Computed values

r2SCANh predicts that Ca2Zn2AsS2Cl (Imm2) has a theoretical lowest direct band-gap energy E_dir of 1.536 eV.

r²SCAN predicts that tetragonal SrCaMg₂Co₂Ga₄ (P4/mmm, No. 123) has a mean atomic volume of 20.2 Å3/atom.

r2SCAN+rVV10 predicts that C2H8B2F6LiNO (Cmcm) has a G of 11.0 GPa, an elastic modulus of 27.5 GPa, a lateral contraction ratio ν of 0.25, a theoretical density of 1.80 g/cm3, a bulk modulus of elasticity of 18.4 GPa and an AU of 0.45.

r²SCAN gives monoclinic Zr₂NiSi (P2₁/m, No. 11) a ΔSC of 0.28 meV, a relative spread of the superconducting gap of 39 %, a London penetration depth λL of 74 nm, a coherence length ξ of 150 nm, an electronic heat capacity coefficient renormalised by electron-phonon coupling of 11 mJ/(K² mol of formula units) and a D(EF) including both spins of 0.75 per eV per atom.